First-principles data

Cd4SiGe3N8 (space group P-4) | DFT (r2SCAN) | unit cell volume (16 atoms) 204.7 Å³
Ag2CuTaTe4 (space group P-42m) | DFT (r2SCAN) | unit cell volume (8 atoms) 247.1 Å³
TaTiPd2 (space group P4mm) | r2SCAN+SOC | unit cell volume 63.84 Å³ | number of formula units Z 1 | volume per atom 15.96 Å³
CsScRh5As2 (space group P4/mmm) | DFT (PBE) | unit cell volume (9 atoms) 183.8 Å³
ZnZr2N (space group R3m) | DFT (PBEsol) | unit cell volume (hexagonal axes, 12 atoms) 190.7 Å³
MgAuZn (space group Imma) | DFT (PBEsol) | unit cell volume 204.1 Å³ | number of atoms in the cell 12
ZrSe3 (space group Cmcm) | GFN1-xTB (tight binding) | unit cell volume 353.7 Å³ | number of atoms in the cell 16 | volume per atom 22.10 Å³
BiInS2 (space group P21/c) | hybrid DFT (HSE06) | unit cell volume 419.8 Å³ | number of atoms in the cell 16
MgCr2HfN4 (space group P2/m) | hybrid DFT (HSE06) | unit cell volume 78.80 Å³ | number of formula units Z 1
CoVBiO6 (space group P42nm) | PBE+U | unit cell volume (Z = 2) 208.8 Å³
NbVP2S6 (space group C2) | DFT (r2SCAN) | unit cell volume 412.8 Å³ | number of formula units Z 2
ThPa2Pu3P6 (space group C2/m) | DFT (r2SCAN) | unit cell volume 558.2 Å³ | number of atoms in the cell 24
ZnTe | DFT (r2SCAN) | unit cell volume 226.6 Å³ | number of atoms in the cell 8
WMo6 (space group C2/m) | PET-OMAD-S (machine-learned potential) | unit cell volume 215.5 Å³ | number of formula units Z 2
Mg4Al (space group I4/m) | PET-MAD-S 1.6 (machine-learned potential) | unit cell volume 210.9 Å³ | number of formula units Z 2
LuB (space group P21/m) | hybrid DFT (HSE06) | unit cell volume (4 atoms) 67.55 Å³
scheelite-type HfSiO4 (space group I41/a) | DFT (r2SCAN) | unit cell volume (24 atoms) 233.0 Å³
ScC3Bi4 (space group P4/mmm) | r2SCAN+rVV10 | unit cell volume 210.9 Å³ | number of formula units Z 1 | volume per atom 26.36 Å³
Ag3GaSiO5 (space group P2/c) | DFT (r2SCAN) | unit cell volume (Z = 8) 1068 Å³
cubic La2O3 (space group Ia-3) | vdW-DF-cx | unit cell volume 1445 Å³ | number of atoms in the cell 80 | volume per atom 18.06 Å³
ScMn2Ga4 (space group I4/mmm) | MACE-MPA-0 (machine-learned potential) | unit cell volume (14 atoms) 215.7 Å³ | volume per atom 15.41 Å³
spinel ZnCo2S4 | HSEsol | unit cell volume 854.6 Å³ | number of formula units Z 8
chalcopyrite AgAlSe2 | MS-PBEl | unit cell volume (Z = 4) 399.3 Å³ | volume per atom 24.95 Å³
Sr8RhAu2 (space group C2/m) | DFT (PBEsol) | unit cell volume 864.6 Å³ | number of formula units Z 2
Al4CO4 (space group Cmc21) | r2SCAN+rVV10 | unit cell volume (36 atoms) 443.2 Å³
VRh7 (space group Fm-3m) | vdW-DF-cx | unit cell volume 433.3 Å³ | number of formula units Z 4
Be2Sn2AsP3 (space group C2) | DFT (r2SCAN) | unit cell volume 327.4 Å³ | number of formula units Z 2
Rb2ZrF6 (space group Immm) | DFT (r2SCAN) | unit cell volume (Z = 2) 309.1 Å³
AlAsO4 (space group P3121) | DFT (PBE) | unit cell volume (18 atoms) 262.5 Å³
PtCuAl (space group Imm2) | DFT (PBEsol) | unit cell volume (6 atoms) 80.18 Å³
Gd3Re2B10 (space group P2/m) | DFT (PBE) | unit cell volume 164.6 Å³ | number of formula units Z 1
Mn2Co4PbSb (space group P4/mmm) | DFT (r2SCAN) | unit cell volume 109.0 Å³ | number of formula units Z 1